Simulation summary

Compound  Space group  Theory  Result
Ni3Ag3O4  R-3m  PBEsol+SOC  density of states within about 0.2 eV of the Fermi energy 0.709 states/eV per atom; largest single-site spin moment (m_max) 0.307 μB; maximum absolute local orbital moment 0.011 μB
VNi2Ir(111)  P4/mmm  r2SCAN  workfunction 5.22 eV